| compound | space group | method | result |
|---|---|---|---|
| NaSc5Ni4Bi4Te2 | #156 | DFT (r2SCAN) | unit cell volume 357.4 Å³; number of formula units Z 1 |
| Bi2TiO4Cl2 | #139 | HSE06+D3 | unit cell volume 292.7 Å³; number of atoms in the cell 18 |
| K2CuO2 | #139 | DFT (r2SCAN) | unit cell volume (Z = 2) 195.5 Å³ |
| In2GaAlO4 | P-3m1 | SevenNet-l3i5 (machine-learned potential) | volume of the unit cell 102.2 Å³; number of formula units Z 1 |
| Ta3Cu2Al3 | P3m1 | DFT-PBEsol | cell volume V 129.7 Å³; number of atoms in the cell 8; volume per atom 16.21 Å³ |
| Cs3Bi2Ta3O12 | #11 | r2SCAN+rVV10 | unit-cell volume 804.0 Å³; number of formula units Z 2 |
| TiPd2Zn | #139 | DFT (r2SCAN) | cell volume V (8 atoms) 116.2 Å³; volume per atom 14.53 Å³ |
| Ge2Ga2Te5 | #160 | rev-vdW-DF2 | unit cell volume (hexagonal axes) 737.7 Å³; number of formula units Z 3 |
| HfTa4C3N | #8 | DFT-PBEsol | volume of the unit cell (18 atoms) 218.0 Å³ |
| La2Pd3AlSn4 | #115 | DFT (r2SCAN) | cell volume 228.8 Å³; number of atoms in the cell 10; volume per atom 22.88 Å³ |
| Tm11S14 | #2 | DFT (r2SCAN) | unit cell volume (25 atoms) 555.0 Å³ |
| LiRhSe2 | #166 | TM | unit cell volume (hexagonal axes, 12 atoms) 214.5 Å³ |
| C1b MnCoSb | - | DFT (r2SCAN) | unit cell volume 199.7 Å³; number of formula units Z 4; volume per atom 16.64 Å³ |
| IrAl2 | #225 | hybrid DFT (HSE06) | cell volume 200.2 Å³; number of formula units Z 4 |
| LiAlO2 | Pna21 | DFT (r2SCAN) | cell volume 161.0 Å³; number of atoms in the cell 16 |
| TaNb3C4 | #44 | revPBE | volume of the unit cell 188.3 Å³; number of formula units Z 2 |